formula & symmetry & theory & remark & result \\
\hline
SmZn4 & C2/m & GGA-PBE & - & unit-cell volume (30 atoms) 542.4 Å³; volume per atom 18.08 Å³ \\
ZrY$_{2}$P$_{3}$ & P-3m1 & GGA-PBEsol & - & cell volume 122.4 Å³; number of formula units Z 1; volume per atom 20.40 Å³ \\
Al$_{2}$CuAgSe$_{4}$ & I-42m & r²SCAN+D4 & - & cell volume 364.1 Å³; number of formula units Z 2 \\
PtW & P-1 & EAM (force field) & doubtful & volume of the conventional unit cell 66.01 Å³; number of atoms in the cell 4 \\
cinnabar-type HgSe & - & r²SCAN+D4 & - & conventional cell volume 160.4 Å³; number of formula units Z 3 \\
CaPbI4 & C2/m & r²SCAN+rVV10 & - & unit cell volume 496.9 Å³; number of atoms in the cell 12; volume per atom 41.41 Å³ \\
Ta3N5 & Cmcm & optB88-vdW & - & cell volume V (32 atoms) 415.0 Å³ \\
Y$_{3}$H$_{2}$ & P6$_{3}$/mmc & r²SCAN+rVV10 & - & volume of the conventional unit cell (Z = 2) 204.9 Å³ \\